At the r²SCAN+rVV10 level, Tl3(SeO3)F (space group R3m, #160) shows a magnetic moment of 0.00 μB per formula unit.
At the PBE level, LiAsF6 (space group R-3, #148) shows a net magnetic moment of 0.00 μB per formula unit.
According to PBE, AlCrO3 (space group R-3) has a magnetic moment per formula unit of 0.00 μB.
According to r2SCAN, FeCo3Ni (space group R3m) (remark: another spin order may be lower) has a total magnetic moment of 8.98 μB/formula unit.
According to r2SCAN, PdFe (space group R-3m) has a magnetic moment of 3.32 μB/formula unit.
At the r2SCAN level, the Cs-Hf-Bi compound CsHf11Bi3 (space group P-3m1, #164) shows a net magnetic moment of 0.00 μB/formula unit.
At the HSE06 level, NbFe6Ge4Si2 (space group P6/mmm, #191) shows a net moment of 0.00 μB/formula unit.
According to optB86b-vdW, CsSbF6 (space group R-3, #148) has a total spin moment per formula unit of 0.00 μB.
At the HSE06 level, TlAsO3 (space group R-3, #148) shows a total magnetization of 0.00 μB per formula unit.
According to r²SCAN+rVV10, silver gold telluride (Ag3AuTe2) (space group I4132, #214) has a total magnetic moment of 0.00 μB per formula unit.
At the r2SCAN level, the Cu-Hf-Sn compound Cu2HfSn (space group Fm-3m, #225) shows a magnetic moment of 0.00 μB/formula unit.
At the r²SCAN+U level, RaMn(AsO4)2 (space group C2/m, #12) shows a net magnetic moment of 0.00 μB/formula unit.
At the PBE+U level, rutile MnF2 (space group P42/mnm, #136) shows a net moment per formula unit of 0.00 μB.
At the r2SCAN level, nickel manganese sulfide (NiMn2S4) (space group C2/m, #12) shows a net moment of 6.00 μB/formula unit.
According to r2SCAN, beryllium gallium oxide (BeGa2O4) (space group P21/m, #11) has a total magnetization of 0.00 μB per formula unit.
At the PBEsol level, CrFe4Ni3 (space group C2) (remark: doubtful; another spin order may be lower) shows a net magnetic moment of 7.60 μB/formula unit.
According to optB88-vdW, FeCo8Ni3 (space group P-31m) (remark: another spin order may be lower) has a magnetic moment of 17.28 μB per formula unit.
At the r2SCAN level, LiAg2PS4 (space group I-42m, #121) shows a magnetic moment per formula unit of 0.00 μB.
According to r2SCAN, rubidium zirconium fluoride (RbZr2F9) (space group Pnma, #62) has a total magnetic moment of 0.00 μB/formula unit.
At the PBEsol level, manganese cobalt germanide (MnCoGe) (space group Pnma, #62) shows a magnetic moment of 3.58 μB/formula unit.
According to r²SCAN+rVV10, rubidium potassium oxide (RbKO) (space group P-62m, #189) has a net moment per formula unit of 0.00 μB.
At the HSE06 level, Fe2Ti3O8 (space group C2/m) (remark: another spin order may be lower) shows a total spin moment per formula unit of 8.00 μB.
At the r²SCAN+rVV10 level, barium selenide (Ba19Se21) (space group C2/m, #12) shows a total magnetic moment of 0.00 μB per formula unit.
According to r2SCAN, the Sc-Mo-Cr-Mn compound ScMoCrMn3 (space group P63mc, #186) has a net magnetic moment of 0.00 μB per formula unit.
At the r2SCAN level, CaCoCrVSe6 (space group Cm, #8) (remark: the magnetic order is undecided) shows a total magnetization of 4.36 μB per formula unit.
According to r2SCAN, LaPd2Ga3 (space group P6/mmm) has a net moment per formula unit of 0.00 μB.
According to r²SCAN+U, manganese tantalum oxide (MnTa3O6) (space group Immm, #71) (remark: the magnetic order is undecided) has a net magnetic moment per f.u. of 0.00 μB.
At the r2SCAN level, rubidium palladium cobalt fluoride (RbPdCoF5) (space group Imma, #74) (remark: another spin order may be lower) shows a magnetic moment per formula unit of 2.91 μB.
At the r²SCAN+rVV10 level, magnesium gallium zirconium nitride (MgGa2ZrN4) (space group R3m, #160) shows a magnetic moment of 0.00 μB/formula unit.
At the r²SCAN+U level, barium cerium nickel oxide (Ba3CeNi2O8) (space group P-3m1, #164) shows a total spin moment per formula unit of 0.00 μB.
According to r²SCANh, HfTi2O6 (space group C2/m) has a total magnetic moment of 0.00 μB per formula unit.
At the PBE+U level, calcium gadolinium indium antimonide (Ca3Gd2In2Sb6) (space group Pbam, #55) shows a magnetic moment of 0.00 μB/formula unit.